## AuInAl [P4/nmm, no. 129]
the bands' velocities (r2SCAN, with PBEsol's spin-orbit correction) results
plasma frequency (r2SCAN, with any SOC correction): 6.71 eV

## SnMo2O8 [P21/c]
vdW-DF3-opt2 results
volume per atom: 12.2 Å³ per atom